First-principles data

compound  symmetry  method  result
VPt2Si3  Pmc21, orthorhombic  LDA  volume of the unit cell 167.1 Å³; number of formula units Z 2; volume per atom 13.92 Å³
Mn4NiBi4  P-1, triclinic  r2SCAN  volume of the unit cell (Z = 1) 201.9 Å³